Simulation summary

When hexagonal BaNiO₃ (101̄0) covered by tetragonal FeF₂ (101) is calculated with r²SCAN+rVV10, the work of separation is 0.824 J/m², the shortest distance across is 1.89 Å and the interface dipole is 1.39 eV.

When P21/c As2Se3(010) on Fm-3m PbF2(110) is calculated with r²SCAN+rVV10, the work of separation is 0.369 J/m², the shortest distance across is 3.03 Å and the interface dipole is 0.0997 eV.

When rhombohedral In₆WO₁₂ (112̄0) covered by monoclinic Ni₃Sn₄ (001) is calculated with r²SCAN+rVV10 (remark: this method failed a lab check: work of separation), the work of separation is 1.25 J/m².

We ran r²SCAN+rVV10 on cubic InP (110) covered by orthorhombic K₂Se₃ (100) and found that its work of separation is 0.695 J/m², its shortest distance across is 2.32 Å and its interface dipole is -0.0168 eV.